According to r²SCAN+rVV10, LiCl2F8 in C2/c has a hull distance of 91 meV per atom, a cohesive energy E_c of 2.12 eV atom⁻¹, an electronic density of states at the Fermi level N(E_F) of 0.25 per eV per atom, an unrenormalised electronic heat capacity coefficient of 6.5 mJ/(mol K²) and a calculated density of 2.66 g/cc.

At the r2SCAN level, Zr3AsP2 in P63/mmc shows a hull distance of 38 meV per atom, a cohesive energy E_c of 5.93 eV atom⁻¹, an electronic density of states at the Fermi level N(E_F) of 0.48 per eV per atom, an unrenormalised electronic heat capacity coefficient of 6.78 mJ/(mol K²) and a calculated density of 5.93 g/cc.

At the r2SCAN level, AuSc3Si3 in Pnma shows a hull distance of 5 meV per atom, a cohesive energy E_c of 5.05 eV atom⁻¹, an electronic density of states at the Fermi level N(E_F) of 0.29 per eV per atom, an unrenormalised electronic heat capacity coefficient of 4.76 mJ/(mol K²), a calculated density of 5.58 g/cc and a DFT+SOC formation energy of -0.850 eV atom⁻¹.

At the r2SCAN level, Ba2Ag4SnGe3 in P-4m2 shows a hull distance of 80 meV per atom, a cohesive energy E_c of 3.36 eV atom⁻¹, an electronic density of states at the Fermi level N(E_F) of 0.44 per eV per atom, an unrenormalised electronic heat capacity coefficient of 10.3 mJ/(mol K²), a calculated density of 7.21 g/cc and a DFT+SOC formation energy of -0.313 eV atom⁻¹.